Simulation summary

Calculations on CuAsSe₄ in #109 with MS-B86bl (remark: doubtful: it includes the strain energy of another functional's geometry) yield a formation energy from the elements of 0.28 eV per atom.